1. Pr$_{4}$MgCo [F$\bar{4}$3m]: r²SCAN E above hull 17 meV/atom, total DOS at the Fermi energy 0.78 per eV per atom, bare Sommerfeld coefficient 10.98 mJ/(mol K²), crystal density 6.11 g/cm3, net magnetic moment excluding 4f moments 0.00 μB per formula unit
2. Ni2CoGe [F-43m]: PBEsol+DMFT γ 9.128 mJ/(mol K²)
3. MgLaNi2P2 [P-3m1], (11-20) surface, 5.9 Å film: PBEsol+DMFT γ 8.886 mJ/(mol K²)
4. Rh$_{2}$Bi$_{3}$ [R$\bar{3}$c]: r²SCAN E above hull 66 meV/atom, crystal binding energy relative to isolated atoms 3.69 eV atom⁻¹, total DOS at the Fermi energy 0.65 per eV per atom, bare Sommerfeld coefficient 7.65 mJ/(mol K²), crystal density 11.46 g/cm3, DFT+SOC formation energy -0.079 eV atom⁻¹
5. Fe3Al2Si3O12 [Cc]: r2SCAN+U Cv (T = 50 K) 32 J/(mol K), Cv (T = 100 K) 112 J/(mol K), Cv (T = 200 K) 248 J/(mol K), Cv (T = 298 K) 334 J/(mol K), Cv (T = 600 K) 440 J/(mol K), Cv (T = 1000 K) 476 J/(mol K); vs expt.: Fe3Al2Si3O12 (almandine, Ia-3d): heat capacity 343.29 J/(mol K) (298.15 K)
6. Cu$_{3}$GeO$_{5}$ [P2/m]: PET-OMat, harmonic, on a structure that the potential relaxed and DFT didn't ω$_{upper}$/ω$_{lower}$ of the lowest phonon gap (MLIP, 1 if none) 1, E$_{ZP}$ (ML potential) 62.8 meV/atom, vibrational entropy at 298 K from a machine-learning potential 180.9 J/(mol K)
7. Co$_{2}$NiGe [P4/mmm]: PBEsol+DMFT γ 44.60 mJ/(mol K²)
8. ScZrRh6 [P4/mmm]: r²SCAN E above hull 1 meV/atom, crystal binding energy relative to isolated atoms 5.99 eV atom⁻¹, total DOS at the Fermi energy 0.86 per eV per atom, bare Sommerfeld coefficient 16.32 mJ/(mol K²), crystal density 10.44 g/cm3
9. ZrTa$_{3}$C$_{4}$ [Pm$\bar{3}$m]: r²SCAN E above hull 25 meV/atom, crystal binding energy relative to isolated atoms 8.27 eV atom⁻¹, total DOS at the Fermi energy 0.28 per eV per atom, bare Sommerfeld coefficient 5.28 mJ/(mol K²), crystal density 12.29 g/cm3, DFT+SOC formation energy -0.761 eV atom⁻¹
10. Mn2CrO4 [C2/c]: r2SCAN+U Cv (T = 50 K) 11.9 J/(mol K), Cv (T = 100 K) 44.1 J/(mol K), Cv (T = 200 K) 100.8 J/(mol K), Cv (T = 298 K) 131.6 J/(mol K), Cv (T = 600 K) 161.7 J/(mol K), Cv (T = 1000 K) 169.4 J/(mol K)
11. alpha-VTeO$_{4}$: r2SCAN+U+rVV10 vibrational entropy at 50 K 9.6 J/(mol K), vibrational entropy at 100 K 31.2 J/(mol K), vibrational entropy at 200 K 77.4 J/(mol K), vibrational entropy at 298 K 117.0 J/(mol K), vibrational entropy at 600 K 204.6 J/(mol K), vibrational entropy at 1000 K 276.6 J/(mol K)
12. K$_{3}$Bi$_{3}$HfSe$_{8}$ [R$\bar{3}$m]: r2SCAN+rVV10 Cv (T = 50 K) 176 J/(mol K), Cv (T = 100 K) 297 J/(mol K), Cv (T = 200 K) 351 J/(mol K), Cv (T = 298 K) 363 J/(mol K), Cv (T = 600 K) 372 J/(mol K), Cv (T = 1000 K) 374 J/(mol K)